[r²SCAN+rVV10] Tl₂TeO₆ in P321, No. 150: modulus of rigidity (G) = 42 GPa, E = 114 GPa
[DFT-PBEsol] cesium rubidium zinc phosphide (CsRbZn₂P₂) in P3̄m1, No. 164: effective mass of electrons = 0.36 m₀
[hybrid DFT (HSE06)] calcium nickel platinum oxide (Ca₂NiPtO₆) in C2/m, No. 12: theoretical energy band gap = 0.0 eV
[DFT (r2SCAN)] GdRu₂SiP in I4mm, No. 107: Gd 5d partial density of states at the Fermi level per eV per Gd atom = 0.41, Gd 4f partial density of states at the Fermi level per eV per Gd atom = 0.041, Ru 4d partial density of states at the Fermi level per eV per Ru atom = 0.35, Si 3p partial density of states at the Fermi level per eV per Si atom = 0.11, P 3p partial density of states at the Fermi level per eV per P atom = 0.11
[r²SCAN+U] ZnNiPtO4 in Imma, at 600 K: wavenumber below which vibrational modes carry 50% of the heat current = 59 1/cm, wavenumber below which vibrational modes carry 90% of the heat current = 133 1/cm
[r²SCAN with HSE06 band edges] Ta-Fe-Pt-Sn compound Ta₂FePtSn₂ in I4̄2d, No. 122, point defect Ga_Sn, in the growth that favours it most: formation energy for E_F in the middle of the band gap = 0.56 eV
[r²SCAN+rVV10] Fr₆I₅Cl in C2/m, No. 12: average net Bader charge per Fr atom = 0.83 e, average net Bader charge per I atom = -0.82 e, average net Bader charge per Cl atom = -0.87 e
[r²SCAN+rVV10 shifted to the HSE06 gap] C₁₃H₁₃N₃O in Pc, No. 7: index of refraction along b at a wavelength of 589 nm = 1.70, refractive index approximately perpendicular to (001) at a wavelength of 589 nm = 1.90, 589 nm refractive index along an indicatrix axis inclined at 9° to a = 2.01
[DFT (r2SCAN)] Ca2CuF6 in Cmce: Cu–F nearest-neighbor distance = 1.89 Å, Ca–F nearest-neighbor distance = 2.31 Å
[r²SCAN+rVV10] tetragonal Co₂B(101) covered by trigonal SiTe₂(0001): work of separation (WoS) = 1.85 J m-2, minimum distance across the interface d_min = 2.38 Å, work function of the film minus that of the substrate = 0.346 eV
[PET-OMat-S (machine-learned potential)] Ti-Co-Ni compound TiCoNi₆ in P4/mmm, No. 123, point defect Cu_Ni (site 2 of 2), 1 in 24: energy of substitution = 0.3 eV
[DFT-PBEsol] Fe-In-Sn compound Fe₃InSn₂ in P6/mmm, No. 191 (remark: not the ground state; without LO-TO splitting): highest phonon wavenumber at q = 0 (without LO–TO splitting) = 271 1/cm
[r²SCAN+rVV10] C₁₀H₁₀Cl₂N₆O in P1̄, No. 2: effective mass of holes at an angle of 26° to [110] = 18 m₀, effective mass of holes at an angle of 10° to [011̄] = 23 m₀
[DFT (r2SCAN)] strontium copper oxide (SrCu₂O₄) in I4₁/a, No. 88, at 300 K: phonon thermal conductivity along the a axis = 14 W m-1 K-1, phonon thermal conductivity along b = 14 W m-1 K-1, lattice thermal conductivity along the c axis = 15 W m-1 K-1
[DFT (r2SCAN)] Ba-Ni-Al compound BaNiAl in P2₁3, No. 198: ε_2 at 0.5 eV excluding the intraband (Drude) term = 32, ε_2 at 0.75 eV excluding the intraband (Drude) term = 17, ε_2 at 1 eV excluding the intraband (Drude) term = 12, ε_2 at 1.25 eV excluding the intraband (Drude) term = 21, ε_2 at 1.5 eV excluding the intraband (Drude) term = 24, ε_2 at 2 eV excluding the intraband (Drude) term = 19
[vdW-DF3-opt1] Ni₂GeS₄ in Fd3̄m, No. 227, +3% biaxial strain in the (001) plane: density of states within about 0.4 eV of the Fermi energy = 0.663 states/eV per atom, mean biaxial stress (tension positive) = 1.691 GPa